Calculated properties

Crystal	Symmetry	Functional	Result
orthorhombic SrCuScTe2S	Cmcm	r2SCAN	field gradient Vzz (Te) 8.97 ×10²¹ V/m²; field gradient's asymmetry (Te) 0.01; field gradient Vzz (S) 3.91 ×10²¹ V/m²; field gradient's asymmetry (S) 0.05; quadrupole coupling size (S) 6.55 MHz; highest NQR line (S) 3.28 MHz
trigonal CsNaMnCl6	P312	r2SCAN+U+rVV10	field gradient Vzz (Cl) 20.6 ×10²¹ V/m²; field gradient's asymmetry (Cl) 0.10; quadrupole coupling size (Cl) 40.8 MHz; highest NQR line (Cl) 20.4 MHz
C13H12AgN3S2	P-1	r2SCAN+rVV10	field gradient Vzz (Ag) 5.40 ×10²¹ V/m²; field gradient's asymmetry (Ag) 0.53
AuGeTeO6	C2/c	r2SCAN	field gradient Vzz (Ge) -7.46 ×10²¹ V/m²; field gradient's asymmetry (Ge) 0.41; quadrupole coupling size (Ge) 35.4 MHz; highest NQR line (Ge) 5.81 MHz; field gradient Vzz (Te) 9.89 ×10²¹ V/m²; field gradient's asymmetry (Te) 0.13
Rb2NaTiF6	Immm	r2SCAN+U	field gradient Vzz (Rb) -0.66 ×10²¹ V/m²; field gradient's asymmetry (Rb) 0.33; quadrupole coupling size (Rb) 2.12 MHz; highest NQR line (Rb) 1.08 MHz; field gradient Vzz (Na) -0.103 ×10²¹ V/m²; field gradient's asymmetry (Na) 0.23
monoclinic Pb2TeO5	C2/c	r2SCAN	field gradient Vzz (Pb) 13.5 ×10²¹ V/m²; field gradient's asymmetry (Pb) 0.13; field gradient Vzz (Te) 20.0 ×10²¹ V/m²; field gradient's asymmetry (Te) 0.14
hexagonal Mg3Rh2PdSn3	P-62m	r2SCAN	field gradient Vzz (Mg) 1.16 ×10²¹ V/m²; field gradient's asymmetry (Mg) 0.71; quadrupole coupling size (Mg) 5.59 MHz; highest NQR line (Mg) 1.55 MHz; field gradient Vzz (Rh) 4.37 ×10²¹ V/m²; field gradient's asymmetry (Rh) 0.00
monoclinic MnSnF4	C2	r2SCAN+U+rVV10	field gradient Vzz (Sn) -20.2 ×10²¹ V/m²; field gradient's asymmetry (Sn) 0.42
tetragonal LaZrNi2	P4/mmm	r2SCAN	field gradient Vzz (La) -22.9 ×10²¹ V/m²; field gradient's asymmetry (La) 0.00; quadrupole coupling size (La) 114 MHz; highest NQR line (La) 24.5 MHz; field gradient Vzz (Zr) 8.57 ×10²¹ V/m²; field gradient's asymmetry (Zr) 0.00
rhombohedral CaLaNi17	R3m	r2SCAN	field gradient Vzz (Ca) 1.17 ×10²¹ V/m²; field gradient's asymmetry (Ca) 0.00; quadrupole coupling size (Ca) 1.16 MHz; highest NQR line (Ca) 0.248 MHz; field gradient Vzz (La) 4.25 ×10²¹ V/m²; field gradient's asymmetry (La) 0.00
tetragonal GdCu2O4	I41/a	r2SCAN	field gradient Vzz (Gd) 3.00 ×10²¹ V/m²; field gradient's asymmetry (Gd) 0.39; quadrupole coupling size (Gd) 92.0 MHz; highest NQR line (Gd) 47.1 MHz; field gradient Vzz (Cu) -9.51 ×10²¹ V/m²; field gradient's asymmetry (Cu) 0.16
MgSc2MoO6	P1	r2SCAN+U	field gradient Vzz (Mg) 0.63 ×10²¹ V/m²; field gradient's asymmetry (Mg) 0.80; quadrupole coupling size (Mg) 3.03 MHz; highest NQR line (Mg) 0.828 MHz; field gradient Vzz (Mo) -10.6 ×10²¹ V/m²; field gradient's asymmetry (Mo) 0.45
orthorhombic Sr3ZnGa	Cmcm	r2SCAN+rVV10	field gradient Vzz (Zn) -0.37 ×10²¹ V/m²; field gradient's asymmetry (Zn) 0.10; quadrupole coupling size (Zn) 1.08 MHz; highest NQR line (Zn) 0.324 MHz; field gradient Vzz (Ga) 0.99 ×10²¹ V/m²; field gradient's asymmetry (Ga) 0.39
monoclinic Cu2GeO3	Cc	r2SCAN	field gradient Vzz (Ge) -8.31 ×10²¹ V/m²; field gradient's asymmetry (Ge) 0.69; quadrupole coupling size (Ge) 39.4 MHz; highest NQR line (Ge) 6.30 MHz
orthorhombic Na3Ti2O2(PO4)2F	Fmm2	r2SCAN	field gradient Vzz (Ti) -6.59 ×10²¹ V/m²; field gradient's asymmetry (Ti) 0.06; quadrupole coupling size (Ti) 39.3 MHz; highest NQR line (Ti) 8.43 MHz; field gradient Vzz (P) 0.67 ×10²¹ V/m²; field gradient's asymmetry (P) 0.86
monoclinic MgV3O(PO4)3	P21	r2SCAN+U	field gradient Vzz (Mg) -0.53 ×10²¹ V/m²; field gradient's asymmetry (Mg) 0.51; quadrupole coupling size (Mg) 2.55 MHz; highest NQR line (Mg) 0.730 MHz
monoclinic NaScB2O5	P21/c	r2SCAN	field gradient Vzz (Na) -1.48 ×10²¹ V/m²; field gradient's asymmetry (Na) 0.32; quadrupole coupling size (Na) 3.72 MHz; highest NQR line (Na) 1.89 MHz; field gradient Vzz (Sc) 2.32 ×10²¹ V/m²; field gradient's asymmetry (Sc) 0.58
Rb2Y2Se3S	P3m1	r2SCAN+rVV10	field gradient Vzz (S) -0.75 ×10²¹ V/m²; field gradient's asymmetry (S) 0.00; quadrupole coupling size (S) 1.26 MHz; highest NQR line (S) 0.632 MHz
Rb2VCl4F	P4/mmm	r2SCAN+U+rVV10	field gradient Vzz (F) 11.4 ×10²¹ V/m²; field gradient's asymmetry (F) 0.43
C29H32N4O4	I-4	r2SCAN+rVV10	field gradient Vzz (O) 17.7 ×10²¹ V/m²; field gradient's asymmetry (O) 0.85; quadrupole coupling size (O) 10.9 MHz; highest NQR line (O) 2.96 MHz; field gradient Vzz (N) -8.67 ×10²¹ V/m²; field gradient's asymmetry (N) 0.27
FrCuHfSe3	P21/m	r2SCAN+rVV10	field gradient Vzz (Fr) -22.6 ×10²¹ V/m²; field gradient's asymmetry (Fr) 0.41; field gradient Vzz (Cu) 2.11 ×10²¹ V/m²; field gradient's asymmetry (Cu) 0.04; quadrupole coupling size (Cu) 11.2 MHz; highest NQR line (Cu) 5.61 MHz
MgZr(BO3)2	R-3	r2SCAN	field gradient Vzz (O) -5.73 ×10²¹ V/m²; field gradient's asymmetry (O) 0.91; quadrupole coupling size (O) 3.55 MHz; highest NQR line (O) 0.952 MHz
rhombohedral Ag2PbHgCl6	R3	r2SCAN+rVV10	field gradient Vzz (Pb) 5.83 ×10²¹ V/m²; field gradient's asymmetry (Pb) 0.00
Y2Ni3AuGa4	P-4m2	r2SCAN	field gradient Vzz (Y) 3.94 ×10²¹ V/m²; field gradient's asymmetry (Y) 0.20
rhombohedral VSiF6	R-3	r2SCAN+U	field gradient Vzz (F) 14.0 ×10²¹ V/m²; field gradient's asymmetry (F) 0.17
CsPTeO5	P-1	r2SCAN	field gradient Vzz (Cs) -13.1 ×10²¹ V/m²; field gradient's asymmetry (Cs) 0.45; quadrupole coupling size (Cs) 1.09 MHz; highest NQR line (Cs) 0.228 MHz; field gradient Vzz (P) -4.01 ×10²¹ V/m²; field gradient's asymmetry (P) 0.32
tetragonal Sc2RhPt	P4/mmm	r2SCAN	field gradient Vzz (Sc) -0.31 ×10²¹ V/m²; field gradient's asymmetry (Sc) 0.00; quadrupole coupling size (Sc) 1.64 MHz; highest NQR line (Sc) 0.351 MHz; field gradient's asymmetry (Rh) 0.00
monoclinic K3Ce2YO6	C2/m	r2SCAN+U	field gradient Vzz (Y) 6.95 ×10²¹ V/m²; field gradient's asymmetry (Y) 0.02
rhombohedral MnPdTe2	R3m	r2SCAN+rVV10	field gradient Vzz (Mn) -1.40 ×10²¹ V/m²; field gradient's asymmetry (Mn) 0.00; quadrupole coupling size (Mn) 11.2 MHz; highest NQR line (Mn) 3.35 MHz; field gradient Vzz (Pd) -0.21 ×10²¹ V/m²; field gradient's asymmetry (Pd) 0.00
tetragonal Nb4MnSi3	I4/mcm	r2SCAN	field gradient Vzz (Nb) 3.03 ×10²¹ V/m²; field gradient's asymmetry (Nb) 0.53; quadrupole coupling size (Nb) 23.4 MHz; highest NQR line (Nb) 3.81 MHz; field gradient Vzz (Mn) -4.73 ×10²¹ V/m²; field gradient's asymmetry (Mn) 0.23
BaNiPtIn2	P4/nmm	r2SCAN	field gradient Vzz (Ba) 2.49 ×10²¹ V/m²; field gradient's asymmetry (Ba) 0.00; quadrupole coupling size (Ba) 14.2 MHz; highest NQR line (Ba) 7.10 MHz; field gradient Vzz (Ni) 1.76 ×10²¹ V/m²; field gradient's asymmetry (Ni) 0.00
tetragonal BaAg2Al2	I4/mmm	r2SCAN	field gradient Vzz (Ba) 0.62 ×10²¹ V/m²; field gradient's asymmetry (Ba) 0.00; quadrupole coupling size (Ba) 3.53 MHz; highest NQR line (Ba) 1.77 MHz; field gradient Vzz (Ag) 1.57 ×10²¹ V/m²; field gradient's asymmetry (Ag) 0.00